Simulation summary

| compound | symmetry | case | functional | remark | result |
|---|---|---|---|---|---|
| CdPSe3/MoS2 van der Waals heterostructure | - | - | r²SCAN+rVV10 | - | interfacial binding energy (Eb) 15.12 meV Å⁻²; interfacial distance 3.473 Å; interfacial dipole step ΔV -0.082 eV |
| ordered Sn0.25Ge0.25Si0.5 | I-42d | - | DFT-r2SCAN | signs depend on the cell's orientation | piezoelectric coefficient d14 0.6 pC/N; piezoelectric coefficient d36 0.3 pC/N |
| Sr2PdSn6 | Amm2 | - | DFT-r2SCAN | - | L* value 80; a* 0.00; CIE b* 5; CIELAB chroma C* 5 |
| Ti3Nb3Sn2 | R32 | (0001) surface | DFT-r2SCAN | - | specific surface energy 1.9 J/m2 |